Computed values

compound & symmetry & system & theory & remark & formation energy from the elements [eV/atom] & measured \\
\hline
CrIrSi2 & P21/c & - & r²SCAN & - & -0.45 & - \\
GaSe$_{0.104}$S$_{0.896}$ & P6$_{3}$/mmc, #194 & random alloy & r2SCAN+rVV10 & - & -0.76 & - \\
ordered CdAs$_{1.75}$P$_{0.25}$ & P1, #1 & - & AM05 & doubtful: it includes the strain energy of another functional's geometry & -0.02 & - \\
TiNbPd4Al2 & P-6m2 & 1 + 1 superlattice & r²SCAN & - & -0.61 & - \\
Sr2EuNb4O8Te & P21/m & - & r²SCAN & - & -2.74 & - \\
PbSi4C4Sn & P3m1 & - & PET-OMat-S (machine-learned potential) & - & 0.21 & - \\
NbPtCu2 & P4/mmm & - & r²SCAN & - & -0.02 & - \\
Sb$_{3}$AlAs$_{4}$ & P3m1, #156 & - & r²SCAN & doubtful: it relaxed to a cell whose proportions differ from the given one's by over 8% & -0.04 & - \\
K$_{6}$O(SO$_{4}$)$_{2}$ & Fm-3m, #225 & - & r²SCAN & - & -1.87 & - \\
BiPdSe & P213 & - & r2SCAN+rVV10 & - & -0.42 & - \\
LaPt & Cmcm, #63 & - & r2SCAN+rVV10 & - & -1.24 & formation enthalpy = -199 kJ/mol (298 K, high temperature calorimetry) \\
BaCaSn$_{2}$Cl$_{8}$ & P-1, #2 & - & r2SCAN+rVV10 & - & -2.00 & - \\